DFT results

Ca₃Ir₂Cu₂Si₄ (space group Immm, no. 71) was studied in r²SCAN, where its energy above hull equals 0.0 meV/atom, its cohesive energy equals 4.99 eV/atom, its states at Fermi level equals 0.30 per eV per atom, its unenhanced Sommerfeld coefficient equals 7.8 mJ/(mol K²), its density equals 6.16 g/cm³ and its formation energy with spin-orbit coupling equals -0.712 eV/atom. Cu₃TiTe₂Se₂ (space group Cmm2, no. 35) was studied in r²SCAN, where its energy above hull equals 18 meV/atom, its cohesive energy equals 3.77 eV/atom, its states at Fermi level equals 0.71 per eV per atom, its unenhanced Sommerfeld coefficient equals 13.44 mJ/(mol K²), its density equals 5.62 g/cm³ and its formation energy with spin-orbit coupling equals -0.518 eV/atom.